Calculated properties

Measurements on CaZn(AsO4)(OH) (P212121) find a density of 4.12 g/cm³ (austinite, single crystal, specific gravity). When austinite (CaZn(AsO4)(OH)) is calculated with r2SCAN, the energy above the convex hull is 0.0 meV atom⁻¹, the E_coh is 4.52 eV atom⁻¹ and the mass per unit volume is 4.33 g/cc.

When PaNCl (Pmmn) is calculated with r²SCAN+rVV10, the energy above the convex hull is 146 meV atom⁻¹, the E_coh is 6.38 eV atom⁻¹, the mass per unit volume is 6.88 g/cc and the formation energy per atom including spin-orbit coupling is -2.065 eV atom⁻¹.

We ran r²SCAN+rVV10 on Br4 K1 P1 (P2_1/c) and found that its energy above the convex hull is 72 meV atom⁻¹, its E_coh is 2.58 eV atom⁻¹ and its mass per unit volume is 3.28 g/cc.

When Bi1 Cs3 Pu2 Te6 (C2/m) is calculated with r²SCAN+rVV10, the energy above the convex hull is 4 meV atom⁻¹, the E_coh is 3.50 eV atom⁻¹, the mass per unit volume is 6.31 g/cc and the formation energy per atom including spin-orbit coupling is -1.182 eV atom⁻¹.

When ordered Cs0.5K0.5YbP (P4mm) is calculated with r²SCAN+rVV10, the energy above the convex hull is 67 meV atom⁻¹, the E_coh is 3.18 eV atom⁻¹, the mass per unit volume is 5.04 g/cc and the formation energy per atom including spin-orbit coupling is -0.949 eV atom⁻¹.

We ran r²SCAN+rVV10 on Ag1 Br5 Cd1 Tl2 (Cmc2_1) and found that its energy above the convex hull is 24 meV atom⁻¹, its E_coh is 2.71 eV atom⁻¹, its mass per unit volume is 6.37 g/cc and its formation energy per atom including spin-orbit coupling is -0.822 eV atom⁻¹.

When Mo2 O13 P3 (P-1) is calculated with r²SCAN+U, the energy above the convex hull is 10 meV atom⁻¹ and the mass per unit volume is 2.95 g/cc.

In experiments on In2 Mg1 S4 (spinel, Fd-3m), the density is 4.132 g/cm³ (X-ray density). We ran r²SCAN+rVV10 on In2 Mg1 S4 (P-1) and found that its energy above the convex hull is 24 meV atom⁻¹, its E_coh is 3.81 eV atom⁻¹ and its mass per unit volume is 3.82 g/cc.

When Mn5 O8 Sn1 (C2) is calculated with r²SCAN+U, the energy above the convex hull is 81 meV atom⁻¹, the mass per unit volume is 5.22 g/cc and the formation energy per atom including spin-orbit coupling is -1.943 eV atom⁻¹.

When ordered LiGe0.5Si0.5Se2 (Pmn2_1) is calculated with r2SCAN, the energy above the convex hull is 33 meV atom⁻¹, the E_coh is 3.52 eV atom⁻¹ and the mass per unit volume is 3.75 g/cc.

We ran r²SCAN+rVV10 on Co1 Cs5 O2 Te1 (P4/mmm) and found that its energy above the convex hull is 0.0 meV atom⁻¹, its E_coh is 3.16 eV atom⁻¹, its mass per unit volume is 4.42 g/cc and its formation energy per atom including spin-orbit coupling is -1.259 eV atom⁻¹.

We ran r²SCAN+rVV10 on Al2 Br8 Ca1 (C2/c) and found that its energy above the convex hull is 0.0 meV atom⁻¹, its E_coh is 3.50 eV atom⁻¹ and its mass per unit volume is 3.43 g/cc.